Calculated properties

At the r2SCAN with HSE06 band edges level, a vacant O site (VO) in fergusonite yttrium orthoniobate (space group C2/c) (8f site at (0.25, 0.47, 0.2)) (remark: further charges may be stable) shows an emission linewidth at 300 K for hole capture by the +1 charge state of 0.65 eV.